Simulation summary

HSE gives an aluminum-on-germanium substitution neighboring an yttrium-on-germanium substitution in alpha-quartz germanium(IV) oxide in P3_121 (remark: Al_Ge–Y_Ge can rearrange into a lower defect; the host may rearrange around Al_Ge–Y_Ge(+2); Y_Ge can rearrange into a lower defect; the host may rearrange around Y_Ge(+2); a lower state of Y_Ge(+2) may be missing) a pairing energy (isolated defects minus complex) for Fermi level at the host's own trapped hole's level of 0.12 eV.

PBE0 predicts that a niobium-on-zirconium substitution neighboring a strontium-on-zirconium substitution in monoclinic zirconium(IV) oxide in P2_1/c has a pairing energy (isolated defects minus complex) for Nb_Zr^{•} + Sr_Zr′′ -> (Nb_Zr-Sr_Zr)′ of 0.58 eV, a pairing energy (isolated defects minus complex) for Nb_Zr^{×} + Sr_Zr′′ -> (Nb_Zr-Sr_Zr)′′ of 0.16 eV and a pairing energy (isolated defects minus complex) for Nb_Zr′ + Sr_Zr′′ -> (Nb_Zr-Sr_Zr)′′′ of -0.26 eV.

HSE predicts that a nitrogen-on-boron antisite neighboring hydrogen in an interstitial position in hexagonal boron nitride (remark: the host may rearrange around N_B(-1)) has a pairing energy (isolated defects minus complex) for N_B′ + H_i′ -> (N_B-H_i)′′ of 1.78 eV.

r²SCAN gives a gallium vacancy defect neighboring hydrogen in an interstitial position in monoclinic gallium sesquioxide (remark: the host may rearrange around v_Ga–H_i(+1); v_Ga–H_i can rearrange into a lower defect; v_Ga can rearrange into a lower defect) a pairing energy (isolated defects minus complex) for Vac_Ga^{×} + H_i^{•} -> (Vac_Ga-H_i)^{•} of 1.72 eV.

PBE0 gives a magnesium-on-zinc substitution neighboring a nitrogen-on-oxygen substitution in B4 zinc monoxide a pairing energy (isolated defects minus complex) for Mg_Zn^{×} + N_O^{×} -> (Mg_Zn-N_O)^{×} of -0.17 eV and a pairing energy (isolated defects minus complex) for Mg_Zn^{×} + N_O′ -> (Mg_Zn-N_O)′ of -0.34 eV.

r²SCAN gives a sulfur vacancy defect neighboring hydrogen in an interstitial position in zinc-blende ZnS a pairing energy (isolated defects minus complex) for Vac_S^{••} + H_i^{•} -> (Vac_S-H_i)^{•••} of -0.70 eV, a pairing energy (isolated defects minus complex) for Vac_S^{×} + H_i^{•} -> (Vac_S-H_i)^{•} of 2.11 eV and a pairing energy (isolated defects minus complex) for Vac_S^{×} + H_i′ -> (Vac_S-H_i)′ of 1.51 eV.

HSE gives an aluminum-on-magnesium substitution neighboring a nitrogen-on-oxygen substitution in periclase (magnesium monoxide) (remark: Al_Mg–N_O(+4) may not be converged) a pairing energy (isolated defects minus complex) for Al_Mg^{•} + N_O^{•••} -> (Al_Mg-N_O)^{••••} of -0.60 eV.

PBE0 predicts that a fluorine-on-oxygen substitution neighboring hydrogen in an interstitial position in sinoite (disilicon dinitride oxide) (remark: the host may rearrange around F_O–H_i(0)) has a pairing energy (isolated defects minus complex) for F_O^{•} + H_i′ -> (F_O-H_i)^{×} of 2.87 eV.